DFT results

formula & symmetry & method & remark & result \\
\hline
rhombohedral Ca₄Se₃S & R3m, no. 160 & r2SCAN+rVV10 & - & unit-cell volume (hexagonal axes) 810.0 Å³; number of formula units Z 3 \\
rhombohedral Cd₃BeS₂Te₂ & R3m, no. 160 & SG4 & - & unit-cell volume (hexagonal axes) 628.7 Å³; number of atoms in the cell 24 \\
Ni2CuAl & P4/mmm & r2SCAN & - & unit-cell volume 44.81 Å³; number of atoms in the cell 4; volume per atom 11.20 Å³ \\
monoclinic HgGeSe & P2₁/m, no. 11 & r2SCAN & doubtful: it relaxed to a cell whose proportions differ from the given one's by over 8% & unit-cell volume (6 atoms) 157.2 Å³; volume per atom 26.20 Å³ \\